{"compound": "ZnHgSeTe", "space_group": "R3m", "method": "Stillinger-Weber (force field)", "average volume per atom [Å^3/atom]": 27.7}